* Ca5MgZn2 (I4/mcm): r²SCAN Re εr at 633 nm wavelength -12, imaginary part of the dielectric function at 633 nm 5.7
* ZrCuSi (Pnma, orthorhombic): r²SCAN 1D u_rms(Zr) at 0 K 0.034 Å, 1D u_rms(Cu) at 0 K 0.042 Å, 1D u_rms(Si) at 0 K 0.046 Å
* AlAsSiSe (P3m1, trigonal): RS-DDH calculated lowest direct bandgap 2.186 eV
* Ag₂ZnPbTe₄ (I4̄2m, tetragonal), P = 2 GPa: PBEsol (remark: without LO-TO splitting) highest-frequency Γ mode without LO–TO splitting 198 1/cm
* CuIrS2 (C2/m): r²SCAN B/G 2.72, compressional wave velocity 4.80 km/s, speed of sound (transverse waves) 2.38 km/s, mean sound speed 2.68 km/s, Debye temp. 312 K, minimum lattice thermal conductivity κ_min 0.82 W/mK
* K3LiZn2F9 (P-3m1): r²SCAN bare intraband plasma frequency ħω_p 0.92 eV, minimum unscreened plasma energy over polarizations 0.57 eV, lowest volume plasmon energy Ep 1.56 eV, transparency window width above the plasmon energy 8.05 eV, solar absorptivity of the opaque material 81 %, visible light transmission (VLT) through a 10 nm film 97 %
* melt-quenched amorphous In₂O₃-SnO₂-SiO₂ (36.6 mol% SiO₂ and 22 mol% In₂O₃, balance SnO₂): r²SCAN+rVV10 (remark: a learned potential made the glass; this method failed its lab check; its conductivities tend to be low) Allen–Feldman thermal conductivity κAF at room temperature 0.647 W/mK, thermal diffusivity at room temperature 0.287 mm²/s
* NiIr₅ (P6̄m2, hexagonal): PBEsol+DMFT maximum PM-phase persistent d-shell moment 0.191 Bohr magnetons, largest instantaneous d-electron local moment 1.084 Bohr magnetons, quasiparticle mass enhancement 1.173
* KSb3O4Cl2 (Amm2): r²SCAN magnitude of e²qQ/h at the O site 5.21 MHz, highest pure quadrupole resonance frequency of oxygen 1.55 MHz
* Ga2Se2Te (I41md), -0.5% biaxial strain in the (100) plane: MS2 (remark: doubtful) CBM effective mass 0.40 m_e
* cementite (Fe₃C): r²SCAN volume-normalized absorption cross section of a small nanosphere in water (400–700 nm) 14 μm²/μm³, volume-normalized absorption cross section of a small nanosphere in water (700–1350 nm) 4.2 μm²/μm³
* B4 ZnO, interstitial As atom: r²SCAN with HSE06 band edges (remark: further charges may be stable) trap level Et − Ev (0/+1) 2.04 eV, trap depth Ec − Et (0/+1) 0.49 eV
* Sr₃NiIrO₆ (R3̄c, rhombohedral), Al on the Ni site, sublattice concentration 1/4: r²SCAN net spin magnetic moment per cell 8.938 Bohr magnetons, largest atomic spin magnetic moment 1.654 Bohr magnetons
* ScTaRuIn (P4mm, tetragonal), using the ScZrRuIn cell parameters: WC DOS within ~0.2 eV of EF 1.069 states/eV per atom, mean Fermi velocity ⟨vF⟩ 2.076 10⁵ m/s
* Ag₂Al₂TeSe₃ (C2, monoclinic): r²SCAN with spin–orbit coupling σ/τ at zero doping and T = 900 K 0.00023 ×10¹⁸ per Ω m s
* BiSb₅Se₂Te₇ (P3m1, trigonal): rVV10 calculated HOMO-LUMO energy gap ΔEHL 0.018 eV